## YIrC (space group P4<sub>2</sub>/mmc)
DFT-LDA results
cell volume V (6 atoms): 94.02 Å³

## kotulskite (palladium monotelluride) (space group P6<sub>3</sub>/mmc)
GGA-PBEsol results
cell volume V (Z = 2): 83.79 Å³